{"compound": "YRh3Sn2 intermetallic", "space_group": "P6mm, #183", "method": "r2SCAN meta-GGA", "c-axis resistivity–mean free path product [10⁻¹⁶ Ω m²]": 10.19}
{"compound": "CaPt3Al2 intermetallic", "space_group": "P6/mmm, #191", "method": "r2SCAN meta-GGA", "c-axis resistivity–mean free path product [10⁻¹⁶ Ω m²]": 7.187}
{"compound": "NbNiGe (niobium nickel germanide)", "space_group": "I4/mmm, #139", "method": "r2SCAN meta-GGA", "c-axis resistivity–mean free path product [10⁻¹⁶ Ω m²]": 11.38, "total energy with respect to the P4/nmm structure [meV per atom]": 3.56}
{"compound": "LaOs2Si2", "space_group": "I4/mmm", "method": "GGA-PBEsol", "c-axis resistivity–mean free path product [10⁻¹⁶ Ω m²]": 9.081}